DFT results

Compound; Symmetry; System; Theory; Cell volume per atom [Å^3/atom]
CsLiPuCl4; No. 11; -; r²SCAN+rVV10; 26.5
Ir2TaGa; No. 123; -; r2SCAN; 14.8
K2GdF5; No. 62; -; r2SCAN; 16.3
BaSrSb; No. 129; -; PBEsol; 38.6
YPd2Al; Fm-3m; -; r2SCAN; 18.0
epsilon1-Cu3Ge; -; under biaxial strain of -0.75% in the (001) plane; HSE06; 12.7
CsRbLa2O4; No. 187; -; HSE06; 20.4
ThB4O8; No. 15; -; HSE06; 8.6